DFT results

| formula | space group | functional | volume of the unit cell (48 atoms) [Å³] |
|---|---|---|---|
| SnTaO₄ | Pnna | r2SCAN+rVV10 | 607.2 |